DFT results

Calculations on the orthorhombic Ca2GeO4(100)/tetragonal BaTe2(112) interface with r²SCAN+rVV10 yield an ideal work of separation (W_sep) of 1.05 J/m^2, a minimum interfacial distance of 2.74 Å and a potential step due to the interface dipole of -2.80 eV.

With r²SCAN+rVV10, we obtain for the hexagonal Sr(0001)/hexagonal Re(0001) interface an ideal work of separation (W_sep) of 2.22 J/m^2, a minimum interfacial distance of 2.93 Å and a Φ(Sr) − Φ(Re) of -2.21 eV.

Calculations on the hexagonal ZnO(11-20)/monoclinic ScAl3N4(010) [wurtzite (11-20)] interface with r²SCAN+rVV10 yield an ideal work of separation (W_sep) of 3.83 J/m^2, a minimum interfacial distance of 1.84 Å and a potential step due to the interface dipole of 0.804 eV.

With r²SCAN+rVV10, we obtain for the SiO2(101) (P4_12_12)/rhombohedral NiTiO3(0001) interface an ideal work of separation (W_sep) of 1.91 J/m^2, a minimum interfacial distance of 1.65 Å and a potential step due to the interface dipole of 3.54 eV.

With r²SCAN+rVV10, we obtain for P63/mmc Cr2AlC(0001) on P63/mmc TiSe(10-10) an ideal work of separation (W_sep) of 3.03 J/m^2, a minimum interfacial distance of 2.36 Å and a Φ(Cr2AlC) − Φ(TiSe) of 0.79 eV.

Calculations on the trigonal SrMg2As2(0001)/rhombohedral Ba3V2O8(0001) interface with r²SCAN+rVV10 yield an ideal work of separation (W_sep) of 0.55 J/m^2, a minimum interfacial distance of 2.11 Å and a potential step due to the interface dipole of 2.53 eV.

Calculations on a Rh(001)/CaF2(111) stack with r²SCAN+rVV10 (remark: this method failed a lab check: a work of adhesion's change between two substrates) yield a separation work of 0.57 J/m^2, an effective work of adhesion min(W_sep, 2γ_metal) of 0.57 J/m^2 and a Young's contact angle of 144 degrees.

Calculations on a Ru(0001)/NaF(110) stack with r²SCAN+rVV10 (remark: this method failed a lab check: a work of adhesion's change between two substrates) yield a separation work of 0.60 J/m^2, an effective work of adhesion min(W_sep, 2γ_metal) of 0.60 J/m^2 and a Young's contact angle of 144 degrees.

In the lab, Ni on Al2O3 shows a work of adhesion of 0.645 J/m² (solid metal). With r²SCAN+rVV10, we obtain for a Ni(111)/β-gallia-structured Al2O3(100) stack (remark: this method failed a lab check: a work of adhesion's change between two substrates) a separation work of 0.82 J/m^2, an effective work of adhesion min(W_sep, 2γ_metal) of 0.82 J/m^2 and a Young's contact angle of 132 degrees.

With r²SCAN+rVV10, we obtain for P42/nmc HfO2(001) on Pca21 CoAsS(010) an ideal work of separation (W_sep) of 0.701 J/m^2, a minimum interfacial distance of 2.07 Å and a potential step due to the interface dipole of 0.283 eV.

Calculations on the monoclinic Bi2O3(10-1)/hexagonal LaSeF(0001) interface with r²SCAN+rVV10 yield an ideal work of separation (W_sep) of 0.520 J/m^2 and a minimum interfacial distance of 2.41 Å.

Calculations on the cubic VN(100)/cubic Cs2PtCl6(100) interface with r²SCAN+rVV10 (remark: this method failed a lab check: work of separation) yield an ideal work of separation (W_sep) of 0.229 J/m^2.

With r²SCAN+rVV10, we obtain for the cubic La2Hf2O7(110)/cubic SrO(100) interface an ideal work of separation (W_sep) of 1.14 J/m^2, a minimum interfacial distance of 2.09 Å and a potential step due to the interface dipole of 1.09 eV.

Calculations on the monoclinic Pd5B2(100)/hexagonal Ru(10-11) interface with r²SCAN+rVV10 yield an ideal work of separation (W_sep) of 4.22 J/m^2, a minimum interfacial distance of 2.04 Å and a Φ(Pd5B2) − Φ(Ru) of -0.205 eV.

With r²SCAN+rVV10, we obtain for the cubic Cu(110)/hexagonal NdGa2(10-11) interface, fit 3 an ideal work of separation (W_sep) of 2.46 J/m^2, a minimum interfacial distance of 2.33 Å and a Φ(Cu) − Φ(NdGa2) of 0.604 eV.

Calculations on I4/mmm In(001) on Fm-3m MgS(100) with r²SCAN+rVV10 (remark: this method failed a lab check: work of separation) yield an ideal work of separation (W_sep) of 0.413 J/m^2.

With r²SCAN+rVV10, we obtain for Fm-3m Pt(111) on P4/nmm InBi(001), fit 2 an ideal work of separation (W_sep) of 1.73 J/m^2, a minimum interfacial distance of 2.62 Å and a Φ(Pt) − Φ(InBi) of 1.36 eV.

Calculations on the tetragonal InGaP2(112) [zincblende (110)]/cubic La2Zr2O7(110) interface with r²SCAN+rVV10 yield an ideal work of separation (W_sep) of 0.85 J/m^2, a minimum interfacial distance of 1.92 Å and a potential step due to the interface dipole of 1.58 eV.

Calculations on P63/mmc C(0001) on P6/mmm YSi2(10-10) with r²SCAN+rVV10 yield an ideal work of separation (W_sep) of 0.31 J/m^2, a minimum interfacial distance of 3.43 Å and a Φ(C) − Φ(YSi2) of -0.13 eV.

With r²SCAN+rVV10, we obtain for the trigonal HfS2(0001)/rhombohedral Sb2Te3(0001) interface an ideal work of separation (W_sep) of 0.240 J/m^2, a minimum interfacial distance of 3.58 Å and a potential step due to the interface dipole of 0.295 eV.

With r²SCAN+rVV10, we obtain for the trigonal Ta2N(11-2-1)/trigonal AgScSe2(10-12) interface (remark: this method failed a lab check: work of separation) an ideal work of separation (W_sep) of 1.90 J/m^2.

Calculations on F-43m ZnS(110) on R-3m Bi2Te2S(0001) with r²SCAN+rVV10 yield an ideal work of separation (W_sep) of 0.252 J/m^2, a minimum interfacial distance of 3.36 Å and a potential step due to the interface dipole of 0.201 eV.

Calculations on Pmmn TaNi3(010) on F-43m CuI(110) with r²SCAN+rVV10 (remark: this method failed a lab check: work of separation) yield an ideal work of separation (W_sep) of 1.83 J/m^2.

Calculations on the rhombohedral KHoS2(0001)/tetragonal AgAlSe2(110) interface, fit 2 with r²SCAN+rVV10 yield an ideal work of separation (W_sep) of 0.234 J/m^2, a minimum interfacial distance of 3.21 Å and a potential step due to the interface dipole of -2.00 eV.